Computed values

PaBN [Cmcm, no. 63] by DFT-r2SCAN → G 153.1 GPa, Young's modulus of elasticity 378 GPa
perovskite gadolinium manganite, at a temperature of 600 K by r²SCAN+U → median mean free path of heat-carrying phonons 15 nm, median speed of heat-carrying phonons 2.7 km s⁻¹, median heat-carrier lifetime 4.5 ps
Y3Mg3PdPt2 [P-62m] by DFT-r2SCAN → interband contribution to ε_2 at 3 eV 7.5, interband contribution to ε_2 at 5 eV 5.2
Ba3HfNb4O15 [P4bm, no. 100] by r²SCAN + spin-orbit coupling → VB spin splitting 4 meV, spin-splitting energy ΔE (CB) 8 meV
MgAu2F8 (011) surface [P21/c, no. 14], F-terminated, with F, Au, F and F beneath, from the bulk band edges by DFT-HSE06 → surface ionization potential (IP) 10.84 eV
CaPtTeO6 [P312, no. 149] by DFT-r2SCAN → hull distance 0.0 meV/atom, cohesive energy of the solid 4.58 eV atom⁻¹, density 6.47 g/cc, DFT+SOC formation energy -1.573 eV atom⁻¹
ZrVSb [I4/mmm] by HSEsol+SOC → lowest Γ-point phonon frequency excluding acoustic modes (imaginary reported as negative) 97.17 cm^-1
Ru(0001) on LaScO3(001) (orthorhombic perovskite structure) by r²SCAN+rVV10 → metal–substrate distance 1.72 angstrom
Ba2PN3 [Cmce, no. 64] by DFT-r2SCAN → hull distance 41 meV/atom, cohesive energy of the solid 4.71 eV atom⁻¹, density 5.75 g/cc
K2MgBrClI2 [Immm, no. 71] by DFT-PBEsol → bulk modulus B 18 GPa
ordered In0.75Ga0.25P0.75As0.25 [Cm, no. 8] by GW (G0W0 from r²SCAN) → calculated smallest direct gap 1.136 eV
interface of CdMgTe (68.75% Cd) with CdTe grown on CdTe(110) by HSE06 + spin-orbit coupling → band offset CBM(CdTe) − CBM(Cd0.6875Mg0.3125Te) -0.258 eV, band offset VBM(Cd0.6875Mg0.3125Te) − VBM(CdTe) -0.191 eV, calculated E_g(Cd0.6875Mg0.3125Te) 1.716 eV, calculated E_g(CdTe) 1.266 eV